First-principles data

formula & symmetry & functional & result \\
\hline
tetragonal Cu(BF4)F & P4/n, tetragonal & r2SCAN+U & average volume of copper atoms by Bader partitioning 8.9 Å^3; average volume of boron atoms by Bader partitioning 1.0 Å^3; average volume of fluorine atoms by Bader partitioning 13.2 Å^3 \\
Nb6C3N & R3 & r²SCAN & average volume of niobium atoms by Bader partitioning 14.1 Å^3; average volume of carbon atoms by Bader partitioning 11.3 Å^3; average volume of nitrogen atoms by Bader partitioning 10.2 Å^3 \\
tetragonal Cs4Np3O10 & I4/mmm, tetragonal & r2SCAN+U & average volume of cesium atoms by Bader partitioning 31.3 Å^3; average volume of neptunium atoms by Bader partitioning 15.1 Å^3; average volume of oxygen atoms by Bader partitioning 14.5 Å^3 \\
triclinic La6IrI10 & P-1, triclinic & r2SCAN+rVV10 & average volume of lanthanum atoms by Bader partitioning 24.4 Å^3; average volume of iridium atoms by Bader partitioning 40.0 Å^3; average volume of iodine atoms by Bader partitioning 51.2 Å^3 \\
Sr3In4Al2 & Cm & r²SCAN & average volume of strontium atoms by Bader partitioning 21.3 Å^3; average volume of indium atoms by Bader partitioning 34.5 Å^3; average volume of aluminum atoms by Bader partitioning 26.0 Å^3 \\
triclinic C15H14N2O2 & P-1, triclinic & r2SCAN+rVV10 & average volume of carbon atoms by Bader partitioning 10.2 Å^3; average volume of hydrogen atoms by Bader partitioning 6.2 Å^3; average volume of oxygen atoms by Bader partitioning 17.2 Å^3; average volume of nitrogen atoms by Bader partitioning 11.8 Å^3 \\
Mg2GaAs & Cm & r²SCAN & average volume of magnesium atoms by Bader partitioning 7.3 Å^3; average volume of gallium atoms by Bader partitioning 27.7 Å^3; average volume of arsenic atoms by Bader partitioning 44.6 Å^3 \\
orthorhombic RbAgPaSe3 & Cmcm, orthorhombic & r2SCAN+rVV10 & average volume of rubidium atoms by Bader partitioning 27.7 Å^3; average volume of silver atoms by Bader partitioning 20.8 Å^3; average volume of protactinium atoms by Bader partitioning 21.3 Å^3; average volume of selenium atoms by Bader partitioning 34.3 Å^3 \\